Simulation summary

[HSE06 + spin-orbit coupling] Ba4 Bi3 O12 Sb1 (#12): undoped Seebeck coefficient (900 K) = -17 μV/K
[r²SCAN] Ir1 Mo4 Nb2 Pt1 (#6): volume = 16.0 Å³/atom
[vdW-DF] ordered Hf₀.₅Zr₀.₅NiAuSi₂ (#115), superlattice, 2/2 stacking: density of states within about 0.4 eV of the Fermi level = 0.373 states/eV per atom
[r²SCAN+rVV10] Pnma Ca₂SiO₄(010) on a P6₃mc GaN(112̄0) substrate: work of separation = 1.32 J/m², shortest distance across = 1.85 Å, interface dipole = -1.22 eV
[rVV10] Ba1 O6 S1 Se1 (#146): bulk modulus = 7 GPa
[r²SCAN] Ce1 H1 P1 Tc1 (#129): formation energy = -0.94 eV/atom
[PBEsol+DMFT] rhombohedral perovskite LaCuO₃, [112̄0] axis strained uniaxially by +2%: largest lasting moment of a d shell in the paramagnet = 0.109 μB, largest instantaneous moment of a d shell = 0.939 μB, mass enhancement of the quasiparticles = 1.318
[r²SCAN+rVV10] RbIn3S5 (P2/m): distance to the next valence band = 0.01 eV